SevenNet-0 (machine-learned potential) run on Pt2Ni3 in I4/mmm, no. 139 finished: unit-cell volume = 126.9 Å³, number of formula units Z = 2
r2SCAN run on CdAsP in Pna21 finished: cell volume V (12 atoms) = 306.5 Å³
r2SCAN run on ScCu2TaO6 in R3, no. 146 (remark: doubtful) finished: unit cell volume (hexagonal axes, Z = 3) = 327.3 Å³
PBE run on Na2AuAs in Cmcm, no. 63 finished: conventional cell volume = 372.0 Å³, number of atoms in the cell = 16, volume per atom = 23.25 Å³
PBEsol run on VNi6Si in P4/mmm, no. 123 finished: cell volume V = 84.60 Å³, number of atoms in the cell = 8, volume per atom = 10.58 Å³
PET-OMAD-S (machine-learned potential) run on Sr2Cu2In in Immm, no. 71 finished: volume of the unit cell = 245.7 Å³, number of atoms in the cell = 10, volume per atom = 24.57 Å³
HSE06 run on GaIn2N3 in Imm2, no. 44 finished: unit cell volume (Z = 2) = 168.2 Å³
PET-OMAD-S (machine-learned potential) run on CsAsH in C2/m finished: volume of the unit cell = 337.2 Å³, number of formula units Z = 4, volume per atom = 28.10 Å³
CHGNet 0.3.0 (machine-learned potential) run on wurtzite InAs finished: unit cell volume (Z = 2) = 118.9 Å³
PBE run on AgPO3 in P41, no. 76 finished: unit-cell volume = 438.4 Å³, number of formula units Z = 4
PET-OMat-S+D3(BJ) (machine-learned potential) run on Zn2MoO4 in C2/c, no. 15 finished: conventional cell volume (28 atoms) = 376.8 Å³
r2SCAN run on Mg2MnVN4 in Pmn21, no. 31 finished: conventional cell volume = 188.0 Å³, number of atoms in the cell = 16
r2SCAN run on GaMoO4 in I41/a, no. 88 finished: volume of the unit cell = 231.8 Å³, number of atoms in the cell = 24
CHGNet 0.3.0 (machine-learned potential) run on Ba2RuNbO6 in P4/mmm, no. 123 finished: volume of the unit cell (10 atoms) = 139.7 Å³, volume per atom = 13.97 Å³
HSE06+D3 run on BiSb3SeTe5 in Pm finished: cell volume V = 319.1 Å³, number of formula units Z = 1, volume per atom = 31.91 Å³
r2SCAN run on TiPdSb in P-62m, no. 189 finished: cell volume (9 atoms) = 166.3 Å³
MACE-MPA-0 (machine-learned potential) run on CdTe finished: conventional cell volume = 294.5 Å³, number of atoms in the cell = 8, volume per atom = 36.82 Å³
r2SCAN run on CsAuSe3 in C2/c finished: unit cell volume = 659.2 Å³, number of atoms in the cell = 20
PET-MAD-S 1.6 (machine-learned potential) run on SrNiBr6 in R-3m finished: unit-cell volume (hexagonal axes) = 712.8 Å³, number of atoms in the cell = 24
r2SCAN run on Ba2ZnO2I2 in C2/m, no. 12 finished: conventional cell volume = 392.8 Å³, number of formula units Z = 2
PET-OMAD-S (machine-learned potential) run on Zr4Ti4Si3Ge in I4mm finished: cell volume V = 415.8 Å³, number of formula units Z = 2, volume per atom = 17.33 Å³
HSE06+D3 run on BiCl3 in Cmcm, no. 63 finished: unit cell volume (16 atoms) = 389.9 Å³
r2SCAN run on CoGa6Ge2 in P-62m, no. 189 finished: unit cell volume = 149.1 Å³, number of atoms in the cell = 9
SevenNet-l3i5 (machine-learned potential) run on cuprite (Cu2O) finished: conventional cell volume = 78.39 Å³, number of formula units Z = 2
SevenNet-0 (machine-learned potential) run on KScZr2O6 in Amm2 finished: unit-cell volume (20 atoms) = 292.4 Å³, volume per atom = 14.62 Å³
r2SCAN run on Ca5CdNiSe7 in R3m, no. 160 finished: volume of the unit cell (hexagonal axes) = 1014 Å³, number of formula units Z = 3, volume per atom = 24.14 Å³
PET-MAD-S 1.6+D3(BJ) (machine-learned potential) run on BeTe in F-43m finished: unit cell volume (Z = 4) = 177.7 Å³
r2SCAN run on HfFe5 in R-3m, no. 166 finished: volume of the unit cell (hexagonal axes, 36 atoms) = 483.1 Å³
HSE06 run on Cu3(PO4)2 in P21/c, no. 14 finished: cell volume V = 276.1 Å³, number of formula units Z = 2
r2SCAN run on CrMnRh4Al2 in P4/mmm, no. 123 finished: volume of the unit cell = 108.0 Å³, number of formula units Z = 1
MACE-MPA-0 (machine-learned potential) run on ordered In0.5Al0.5Ag3 in P-6m2, no. 187 finished: cell volume V = 144.6 Å³, number of atoms in the cell = 8
OFR2 run on IrCuAl6 in P4/mmm, no. 123 finished: volume of the unit cell = 114.2 Å³, number of atoms in the cell = 8, volume per atom = 14.28 Å³